InGaAs (68.75% In)/InAlP (68.75% In), strained to InP (001); HSE06 with spin–orbit coupling; conduction band discontinuity ΔEc (positive if higher in the second layer) 0.825 eV; valence band discontinuity ΔEv (positive if higher in the first layer) 0.532 eV; theoretical band gap Eg of the first layer 0.477 eV; theoretical band gap Eg of the second layer 1.835 eV
Cs2Li2VTe4 [No. 21]; r2SCAN+rVV10; electron occupation of the 5p subshell per tellurium atom 4.9; occupied Te 5p band center relative to the Fermi level -2.17 eV
K3(SeO4)F [No. 140], S-on-O substitution; HSE06; (0/2+) charge transition level above the VBM 1.22 eV; (0/2+) charge transition level below the CBM 4.99 eV
CaMg [No. 221]; r2SCAN; Re(ε) at 633 nm -6.3; dielectric loss factor ε″ at 633 nm wavelength 9.0